Simulation summary

Q: What does DFT-PBE give for KPa2As3 [P-3m1]?
A: The crystal density is 7.18 g/cc, the signed distance to the hull of all other phases (positive above) is 6 meV atom⁻¹, the atomization energy per atom is 4.83 eV atom⁻¹ and the D(E_F) is 1.08 per eV per atom.

Q: What does r2SCAN+D4 give for δ-gallium selenide [P63mc]?
A: The crystal density is 5.00 g/cc and the signed distance to the hull of all other phases (positive above) is -92 meV atom⁻¹.
In the lab, GaSe (hexagonal, P63/mmc) shows a density of 5.03 g/cm³.

Q: What does DFT-PBEsol give for IrCuAl [F-43m]?
A: The crystal density is 10.50 g/cc, the mean nearest-neighbour distance is 2.440 Å, the a-axis lattice constant is 5.634 Å and the average distance from the Ir site to its 4 nearest neighbors is 2.440 Å.

Q: What does r2SCAN+rVV10 give for Cs3RbH4 [Im-3m]?
A: The crystal density is 3.95 g/cc, the signed distance to the hull of all other phases (positive above) is 14 meV atom⁻¹ and the atomization energy per atom is 1.85 eV atom⁻¹.

Q: What does DFT-PBE give for Rb2CO3 (rubidium carbonate) [C2/c]?
A: The crystal density is 3.36 g/cc, the signed distance to the hull of all other phases (positive above) is -351 meV atom⁻¹ and the atomization energy per atom is 4.87 eV atom⁻¹.
As measured, Rb2CO3 (P21/c) has a density of 3.545 g/cm³.

Q: What does r2SCAN+U give for Fe15MoO24 [P1]?
A: The crystal density is 5.04 g/cc and the signed distance to the hull of all other phases (positive above) is 55 meV atom⁻¹.

Task: estimate the PBE+U result for FeVO4 (iron vanadate) [F-43m].
Answer: crystal density 2.00 g/cc
Experiment gives FeVO4 (P-1) a density of 3650 kg/m³.

Q: What does r2SCAN+rVV10 give for IrICl2 [Cmcm]?
A: The crystal density is 6.46 g/cc, the signed distance to the hull of all other phases (positive above) is 104 meV atom⁻¹ and the atomization energy per atom is 3.39 eV atom⁻¹.

Q: What does DFT-r2SCAN give for LiGd2MoO6 [C2/m]?
A: The crystal density is 6.71 g/cc, the signed distance to the hull of all other phases (positive above) is 82 meV atom⁻¹ and the atomization energy per atom is 6.18 eV atom⁻¹.

Task: estimate the r2SCAN+U result for TiSnF6 [R-3].
Answer: crystal density 3.69 g/cc

Task: estimate the DFT-r2SCAN result for Ca2Cd3Zn [R-3m].
Answer: crystal density 5.63 g/cc, atomization energy per atom 1.79 eV atom⁻¹ and D(E_F) 0.48 per eV per atom

Q: What does r2SCAN+D4 give for AlSb2Se2Br5 [P-1]?
A: The crystal density is 4.11 g/cc and the signed distance to the hull of all other phases (positive above) is 24 meV atom⁻¹.

Task: estimate the r2SCAN+rVV10 result for Na3PS4 [Pmn21].
Answer: crystal density 1.87 g/cc, signed distance to the hull of all other phases (positive above) 76 meV atom⁻¹ and atomization energy per atom 3.39 eV atom⁻¹
When Na3PS4 (cubic, I-43m) is measured, the density is 2.2 g/cm³ (approximate value).

Task: estimate the DFT-r2SCAN result for TaVOs [P3m1].
Answer: crystal density 15.55 g/cc, signed distance to the hull of all other phases (positive above) 38 meV atom⁻¹, atomization energy per atom 7.31 eV atom⁻¹ and D(E_F) 0.40 per eV per atom

Task: estimate the DFT-r2SCAN result for Np2Ni13Rh8B6 [Fm-3m].
Answer: crystal density 10.63 g/cc, atomization energy per atom 5.46 eV atom⁻¹ and D(E_F) 0.824 per eV per atom

Task: estimate the DFT-r2SCAN result for TaVO5 [P4/nmm].
Answer: crystal density 5.62 g/cc and atomization energy per atom 6.64 eV atom⁻¹

Task: estimate the r2SCAN+rVV10 result for FeF2·2H2O [C2/m].
Answer: crystal density 2.84 g/cc, signed distance to the hull of all other phases (positive above) 6 meV atom⁻¹ and atomization energy per atom 3.92 eV atom⁻¹

Q: What does DFT-r2SCAN give for KNbTe2 [P63/mmc]?
A: The crystal density is 5.66 g/cc and the atomization energy per atom is 3.74 eV atom⁻¹.

Q: What does vdW-DF3-opt2 give for SnAsTe [P-3m1]?
A: The crystal density is 6.21 g/cc, the signed distance to the hull of all other phases (positive above) is 67 meV atom⁻¹ and the D(E_F) is 0.07 per eV per atom.

Q: What does r2SCAN+rVV10 give for TlTeBrF6 [R3m]?
A: The crystal density is 5.15 g/cc, the signed distance to the hull of all other phases (positive above) is 122 meV atom⁻¹ and the atomization energy per atom is 3.15 eV atom⁻¹.

Q: What does DFT-r2SCAN give for Rh6Hg2B [P-3m1]?
A: The crystal density is 13.15 g/cc, the signed distance to the hull of all other phases (positive above) is 111 meV atom⁻¹, the atomization energy per atom is 4.43 eV atom⁻¹ and the D(E_F) is 0.86 per eV per atom.

Task: estimate the DFT-r2SCAN result for La2NiPtGe6 [P4mm].
Answer: crystal density 8.21 g/cc, signed distance to the hull of all other phases (positive above) 16 meV atom⁻¹, atomization energy per atom 4.86 eV atom⁻¹ and D(E_F) 0.24 per eV per atom

Q: What does DFT-r2SCAN give for ThNi3Pt2 [Cmmm]?
A: The crystal density is 14.19 g/cc, the atomization energy per atom is 5.89 eV atom⁻¹ and the D(E_F) is 0.698 per eV per atom.

Task: estimate the DFT-r2SCAN result for Li5PCl2 [R-3m].
Answer: crystal density 1.57 g/cc, signed distance to the hull of all other phases (positive above) 116 meV atom⁻¹ and atomization energy per atom 3.05 eV atom⁻¹